Simulation summary

According to PBE+D3(BJ), Hf₂Se₃Te [P3m1] has a cell volume V of 151.6 Å³ and a number of formula units Z of 1.
According to SevenNet-l3i5+D3(BJ) (machine-learned potential), SeTe₃W₂ [P3m1] has a cell volume V of 139.3 Å³ and a number of formula units Z of 1.
At the r2SCAN+SOC level, double perovskite LiO₆ReSr₂ [Fm3̄m] shows a cell volume V (Z = 4) of 483.2 Å³.
According to r²SCAN, CuScTi9O20 [C2/m] has a cell volume V of 1474 Å³ and a number of atoms in the cell of 124.
At the r2SCAN+rVV10 level, BaIn₄Se₅Sr₂ [P3̄m1] shows a cell volume V of 361.6 Å³ and a number of formula units Z of 1.
According to r2SCAN+rVV10, InRb₂S₄Tl [C222] has a cell volume V of 440.6 Å³ and a number of atoms in the cell of 16.
According to PBEsol+U, CrF₆Sb [R3̄] has a cell volume V (hexagonal axes, 24 atoms) of 330.7 Å³ and a volume per atom of 13.78 Å³.
According to PET-MAD-S 1.6 (machine-learned potential), AuIn₃La₃Pt₂ [P6̄2m] has a cell volume V (9 atoms) of 218.6 Å³ and a volume per atom of 24.29 Å³.
At the r2SCAN+SOC level, ordered NaIn₀.₅Al₀.₅Se₀.₅S₁.₅ [P1] shows a cell volume V of 202.4 Å³ and a number of atoms in the cell of 8.
According to r²SCAN, MoPt3Ni [C2/c] has a cell volume V (20 atoms) of 287.5 Å³.
According to r²SCAN, CNTa₆ [P3̄1c] has a cell volume V of 238.6 Å³ and a number of atoms in the cell of 16.
At the r²SCAN level, GeRhSc₂Si [C2/m] shows a cell volume V of 347.1 Å³ and a number of atoms in the cell of 20.
At the BEEF-vdW level, covellite CuS [P63/mmc] shows a cell volume V of 213.2 Å³, a number of atoms in the cell of 12 and a volume per atom of 17.77 Å³.
According to PBEsol, L12 AlCu3 [Pm-3m] has a cell volume V (4 atoms) of 48.09 Å³.
At the BEEF-vdW level, TiAgAu [I4mm] shows a cell volume V (Z = 2) of 105.8 Å³.
At the HSE06 level, Br₂Cl₂Li₂Mn [Pmm2] shows a cell volume V (Z = 2) of 309.9 Å³ and a volume per atom of 22.14 Å³.
According to r2SCAN+rVV10, Er3Pd2CuIn3 [P-62m] has a cell volume V of 184.0 Å³ and a number of atoms in the cell of 9.
According to PBEsol, N₅NiScV₃ [Amm2] has a cell volume V (20 atoms) of 293.2 Å³.
At the HSE06+D3(BJ) level, Ga3TeSe2 [Cm] shows a cell volume V (Z = 4) of 609.0 Å³ and a volume per atom of 25.38 Å³.
At the r²SCAN level, BaMg6Zn4 [P-6m2] shows a cell volume V of 240.1 Å³ and a number of atoms in the cell of 11.
According to rMS-RPBEl, cubic dizirconium carbide has a cell volume V of 838.1 Å³ and a number of formula units Z of 16.
According to r²SCAN, AlNaS₄Si [I4̄] has a cell volume V (14 atoms) of 330.0 Å³.
At the r²SCAN level, Fr2K2OCl2 [I4/mmm] shows a cell volume V of 480.1 Å³ and a number of formula units Z of 2.
According to PBEsol, CrFe₂Mo₃ [Amm2] has a cell volume V of 158.5 Å³ and a number of formula units Z of 2.